DFT (r2SCAN) run on La3Ni4P4O2(1114) surface (I4/mmm), outermost layer Ni2P (out of LaNi2P), subsurface P, La (out of LaO2), Ni2P (out of LaNi2P) and P and, on the other side, outermost layer La (out of LaNi2P), subsurface 2 O (out of LaO2), LaNi2P, P, La (out of LaNi2P) and LaO2 finished: mean tensile surface stress averaged over directions = 0.3 N/m